DFT results

Formula & Symmetry & Theory & Remark & Result \\
\hline
Zn3PbTe4 & P3m1 & optB88-vdW & - & unit cell volume (8 atoms) 271.0 Å³ \\
SnHgAgCuSe2Te2 & C2 & PET-OMat-S (machine-learned potential) & - & cell volume (Z = 2) 481.1 Å³; volume per atom 30.07 Å³ \\
SbS2 & C2/m & HSE06+D3(BJ) & - & cell volume (Z = 4) 259.3 Å³; volume per atom 21.61 Å³ \\
GaAlTiLi & Pmm2 & HSE06 hybrid DFT & - & unit cell volume (Z = 2) 120.6 Å³ \\
Ga2TeSe & P63mc & PET-MAD-S 1.6+D3(BJ) (machine-learned potential) & - & conventional cell volume 218.1 Å³; number of formula units Z 2 \\
Zr2S5 & P21/m & r2SCAN+rVV10 & - & cell volume (14 atoms) 306.6 Å³ \\
Li2TeF6 & P-31m & LDA+U & - & unit cell volume (9 atoms) 98.89 Å³ \\
MgGeTeO6 & P312 & r2SCAN meta-GGA & - & volume of the conventional unit cell (Z = 1) 96.90 Å³; volume per atom 10.77 Å³ \\
Mo3ZrSe2Te6 & P3m1 & rev-vdW-DF2 & - & unit cell volume 304.3 Å³; number of formula units Z 1; volume per atom 25.35 Å³ \\
TlK5F8 & I-4 & r2SCAN meta-GGA & - & unit cell volume 441.0 Å³; number of atoms in the cell 28 \\
AlPdZrLi & P4/nmm & rMS-RPBEl & - & unit cell volume (Z = 2) 131.0 Å³; volume per atom 16.37 Å³ \\
ZrTi3Se8 & P-3m1 & GFN1-xTB (tight binding) & doubtful: it relaxed to a cell whose proportions differ from the given one's by over 8% & conventional cell volume (12 atoms) 244.6 Å³ \\
AlBN2 & C2/m & DFT-LDA & - & volume of the conventional unit cell (16 atoms) 166.8 Å³ \\
Ni2SnSe2S & C2/m & HSE06 hybrid DFT & doubtful: it relaxed to a cell whose proportions differ from the given one's by over 8% & cell volume V (24 atoms) 463.4 Å³; volume per atom 19.31 Å³ \\
Cd5(SH)S4Br & Pmn21 & HSE06+D3 & - & cell volume (24 atoms) 550.3 Å³ \\
NaMgHSe & R-3m & r2SCAN meta-GGA & - & cell volume (hexagonal axes, 24 atoms) 495.8 Å³ \\